DFT results

Formula & Space group & Method & Result \\
\hline
Au1 Na1 P2 & No. 15 & DFT-r2SCAN & mean Bader charge (Na) 0.84 e; mean Bader charge (Au) -0.34 e; mean Bader charge (P) -0.25 e \\
Li6 S1 Te2 & No. 139 & DFT-r2SCAN & mean Bader charge (Li) 0.88 e; mean Bader charge (Te) -1.75 e; mean Bader charge (S) -1.79 e \\